{"compound": "Mg₂Ni₃Si", "space_group": "P6₃/mmc, hexagonal", "method": "r2SCAN meta-GGA", "cell volume per atom [Å3/atom]": 12.9}
{"compound": "Cd₅(BO₃)₃F", "space_group": "Cm, monoclinic", "method": "r2SCAN meta-GGA", "Pugh ratio (K/G)": 3.64, "longitudinal elastic wave velocity (vl) [km s⁻¹]": 5.12, "shear sound velocity [km s⁻¹]": 2.30, "average speed of sound [km s⁻¹]": 2.59, "Debye characteristic temperature [K]": 337, "minimal lattice thermal conductivity (k_min) [W/mK]": 1.0}
{"compound": "YScP", "space_group": "I4/mmm, tetragonal", "method": "r2SCAN meta-GGA", "mean Bader charge on yttrium atoms [e]": 1.46, "mean Bader charge on phosphorus atoms [e]": -2.27}
{"compound": "SrMgRh", "space_group": "Pnma, orthorhombic", "method": "r2SCAN meta-GGA", "Sr 4d PDOS at EF (states/eV/Sr atom)": 0.43, "Rh 4d PDOS at EF (states/eV/Rh atom)": 0.36}
{"compound": "PrSbO₄", "space_group": "P2₁/c, monoclinic", "method": "r2SCAN meta-GGA", "remark": "4f levels left out", "band gap pressure coefficient [meV/GPa]": 36.8, "calculated V(dE_g/dV) [eV]": -5.56, "calculated change in the smallest direct energy gap per unit volumetric strain [eV]": -5.23, "bulk modulus [GPa]": 151}
{"compound": "tavorite LiFeSO₄F", "space_group": "P1̄, triclinic", "method": "PBEsol+DMFT", "highest long-lived on-site d-electron moment in the paramagnetic (PM) phase [μB]": 3.886, "largest equal-time local magnetic moment of any d shell [μB]": 3.901}
{"compound": "MgAu3Zn4", "space_group": "Immm", "method": "r2SCAN meta-GGA", "shear modulus G [GPa]": 22.9, "Young modulus [GPa]": 64.2, "ν": 0.40, "density [g/cm3]": 11.6, "bulk modulus [GPa]": 105, "AU": 6.8}
{"compound": "SrCaZnP₂", "space_group": "Cmc2₁, orthorhombic", "system": "valence-band holes", "method": "HSE06 with spin–orbit coupling", "Seebeck coefficient (1e+18 cm⁻³ doping, 300 K) [μV K⁻¹]": 424, "Seebeck coefficient (1e+19 cm⁻³ doping, 300 K) [μV K⁻¹]": 233, "Seebeck coefficient (1e+20 cm⁻³ doping, 300 K) [μV K⁻¹]": 83, "Seebeck coefficient (1e+21 cm⁻³ doping, 300 K) [μV K⁻¹]": 28}
{"compound": "Rb₃K₂NpS₆", "space_group": "C2/m, monoclinic", "method": "r²SCAN+rVV10 shifted to the HSE06 gap", "calculated energy difference ΔE (absorption onset minus band gap) [eV]": 0.47, "lowest photon energy with direct absorption coefficient α_dir ≥ 10 μm⁻¹ [eV]": 2.37, "optical absorption coefficient for vertical transitions at a wavelength of 589 nm [per μm]": 0.17, "theoretical maximum power conversion efficiency of a 0.5 μm thick solar cell from direct absorption [%]": 15.0}
{"compound": "SrAg₃F₆", "space_group": "Cmmm, orthorhombic", "method": "r2SCAN meta-GGA", "Ag 4d electron count per atom (filled states)": 9.7, "Ag 4d-band center vs. VBM (occupied states) [eV]": -1.84, "F 2p electron count per atom (filled states)": 5.7, "F 2p-band center vs. VBM (occupied states) [eV]": -3.93}
{"compound": "film of P6₃mc MoN (101̄0) on P6̄m2 MoC (101̄0), lattice match 2", "method": "r²SCAN+rVV10", "work of separation [J m-2]": 4.26, "closest atomic contact across the interface [Å]": 1.41}
{"compound": "BaCu₄P₂", "space_group": "R3̄m, rhombohedral", "method": "DFT (PBEsol)", "formation energy per atom [eV/atom]": -0.42}
{"compound": "Ti₂CoPdCu₂Al₂", "space_group": "P4̄m2, tetragonal", "method": "r2SCAN meta-GGA", "main component Vzz of the EFG tensor at Ti [×10²¹ V/m²]": -0.38, "electric field gradient asymmetry η at the titanium nucleus": 0.47, "Ti quadrupolar coupling magnitude [MHz]": 2.28, "maximum titanium nuclear quadrupole resonance (NQR) frequency [MHz]": 0.477, "main component Vzz of the EFG tensor at Co [×10²¹ V/m²]": 0.24, "electric field gradient asymmetry η at the cobalt nucleus": 0.55}
{"compound": "BaPdTeO₆", "space_group": "P312, trigonal", "system": "palladium vacancy, equilibrated with the crystal's decomposition phases", "method": "r²SCAN with HSE06 band edges", "remark": "further charges may be stable", "formation energy at the VBM for charge state 0 [eV]": 5.74, "formation energy at the VBM for charge state -1 [eV]": 7.67, "formation energy at the VBM for charge state -2 [eV]": 9.87, "formation energy at the VBM for charge state -3 [eV]": 12.63, "formation energy at the VBM for charge state -4 [eV]": 15.48}
{"compound": "Cu₃O₂(AsF₆)", "space_group": "C2/m, monoclinic", "system": "(110) surface plane, top layer O, then 2 Cu and, on the other side, top layer F, then F and F", "method": "r²SCAN+rVV10", "average surface energy [J m-2]": 0.55, "average isotropic surface stress (positive = tensile) [N/m]": 0.1}
{"compound": "Rb₂AgCl₃", "space_group": "Pnma, orthorhombic", "method": "r²SCAN+rVV10", "hole effective mass along the b axis [m_e]": 2.4}
{"compound": "Ge₄Te₃Se", "space_group": "R3m, rhombohedral", "method": "r²SCAN with spin–orbit coupling", "valence-band spin-splitting energy [meV]": 150, "CB spin splitting [meV]": 44, "spin-splitting coefficient αCB [eV Å]": 0.61}
{"compound": "MgZrRh₂", "space_group": "P4/mmm, tetragonal", "method": "r2SCAN meta-GGA", "calculated band gap [eV]": 0.00}
{"compound": "Ba₂In", "space_group": "Pnma, orthorhombic", "system": "single tin impurity atom", "method": "r2SCAN meta-GGA", "remark": "it replaces In", "enthalpy of solution at saturation [eV]": 0.04, "volume change of the host lattice [Å³ per solute atom]": 1.4}
{"compound": "Zr₄InN", "space_group": "P2/m, monoclinic", "method": "r2SCAN meta-GGA", "ρ × λ (worst axis) [×10⁻¹⁶ Ω m²]": 38.9}
{"compound": "NaSrP₃O₉", "space_group": "P1̄, triclinic", "system": "T = 300 K", "method": "r2SCAN meta-GGA", "grain-interior phonon thermal conductivity parallel to a at 100 nm grain size [W/mK]": 2.3, "lattice thermal conductivity along the b axis within a single 100 nm grain [W/mK]": 1.1, "c-axis lattice thermal conductivity of a single 100 nm grain [W/mK]": 1.1}
{"compound": "BaGa₃Sn", "space_group": "I4mm, tetragonal", "method": "r2SCAN meta-GGA", "ε2 at 3 eV excluding the intraband (Drude) term": 18, "ε2 at 5 eV excluding the intraband (Drude) term": 5.1}
{"compound": "Ta₃NbW₂", "space_group": "P4/mmm, tetragonal", "method": "r2SCAN meta-GGA", "nearest-neighbour Ta–W distance [Å]": 2.78, "nearest-neighbour Ta–Nb distance [Å]": 2.87}
{"compound": "Al₀.₉₃₇₅Ga₀.₀₆₂₅As₀.₀₆₂₅P₀.₉₃₇₅/GaAsP (81.25% P) heterojunction, coherently strained to (001)-oriented GaAs", "method": "HSE06 with spin–orbit coupling", "barrier height for electrons going from the first layer to the second layer [eV]": 0.379, "barrier height for holes going from the first layer to the second layer [eV]": -0.613, "calculated energy gap of the first layer [eV]": 1.87, "calculated energy gap of the second layer [eV]": 1.63}
{"compound": "Pt (001)/polar orthorhombic hafnia-type ZrO₂ (100)", "method": "r²SCAN+rVV10", "remark": "this method failed a lab check: a work of adhesion's change between two substrates", "work of separation [J m-2]": 1.43, "adhesion work (no more than twice the surface energy of the metal) [J m-2]": 1.43, "contact angle [°]": 115}
{"compound": "Ti₃Rh₄Au", "space_group": "R3̄m, rhombohedral", "method": "r2SCAN meta-GGA", "formation energy per atom [eV/atom]": -0.75}
{"compound": "Mg₂PdGa", "space_group": "P2₁/m, monoclinic", "method": "r2SCAN meta-GGA", "bare conduction-electron plasma energy Ep [eV]": 5.79, "smallest principal value of unscreened ħω_p [eV]": 4.90, "energy of the lowest-lying plasmon [eV]": 13.37, "−ε′/ε″ (633 nm)": 0.95, "solar energy absorption of an opaque layer [%]": 26, "T_lum (film thickness 10 nm) [%]": 28}
{"compound": "Sc₈AsSe₄S₃", "space_group": "R3̄m, rhombohedral", "method": "r2SCAN meta-GGA", "second-order elastic constant C11 [GPa]": 159, "second-order elastic constant C12 [GPa]": 54.6, "second-order elastic constant C13 [GPa]": 64.8, "second-order elastic constant C33 [GPa]": 151, "second-order elastic constant C44 [GPa]": 72.8, "second-order elastic constant C14 [GPa]": -25.5}
{"compound": "CaMgAuAl", "space_group": "Amm2, orthorhombic", "method": "r2SCAN meta-GGA", "Al quadrupolar coupling magnitude [MHz]": 4.61, "maximum aluminum nuclear quadrupole resonance (NQR) frequency [MHz]": 1.30}
{"compound": "calcium dioxide (CaO₂)", "space_group": "C2/c, monoclinic", "system": "sulfur replacing oxygen", "method": "HSE06 hybrid DFT", "(2+/1+) level relative to the valence band maximum [eV]": 0.12, "(2+/1+) level's depth below the conduction band minimum [eV]": 5.18, "(1+/0) level relative to the valence band maximum [eV]": 1.37, "(1+/0) level's depth below the conduction band minimum [eV]": 3.93}
{"compound": "Sr₂ScCrO₆", "space_group": "C2/m, monoclinic", "method": "r²SCAN+U", "band gap pressure coefficient [meV/GPa]": -2.0, "calculated V(dE_g/dV) [eV]": 0.33, "calculated change in the smallest direct energy gap per unit volumetric strain [eV]": -2.47, "log-log slope of magnetic moment versus volume": 1.13, "bulk modulus [GPa]": 166}
{"compound": "La₂Pd₄Pt₂P", "space_group": "I4/mmm, tetragonal", "method": "r2SCAN meta-GGA", "ρ × λ (worst axis) [×10⁻¹⁶ Ω m²]": 43.2}